| Compound | Symmetry | System | Theory | Volume [Å³/atom] |
|---|---|---|---|---|
| HfSeH₂ | Pmn2₁ | [100] axis strained uniaxially by -2% | PET-OMAD-S (machine-learned potential) | 11.4 |